First-principles data

With SOGGA, we obtain for Al2RhRu2Ti [P4mm] a unit cell volume of 80.66 Å³ and a number of atoms in the cell of 6.
With DFT (PBEsol), we obtain for ZrTi7N8 [P2/m] a unit cell volume of 153.9 Å³ and a number of formula units Z of 1.
With r2SCAN+rVV10, we obtain for RbS3 [P-1] a unit cell volume (Z = 2) of 240.5 Å³.
With rev-vdW-DF2, we obtain for Sc2AsTe2 [R-3m] a unit cell volume (hexagonal axes, 15 atoms) of 385.8 Å³.
Calculations on PaAg7Se6 [R3] with r2SCAN meta-GGA yield a unit cell volume (hexagonal axes, 42 atoms) of 1008 Å³.
With SevenNet-l3i5 (machine-learned potential), we obtain for Sn3Pb3Si2 [P3m1] a unit cell volume of 281.1 Å³ and a number of atoms in the cell of 8.
Calculations on AuCNS [C2/c] with r2SCAN meta-GGA yield a unit cell volume (Z = 8) of 624.4 Å³.
With optPBE-vdW, we obtain for Cs2Na2Mg4Sb3As [I4mm] a unit cell volume (24 atoms) of 803.1 Å³.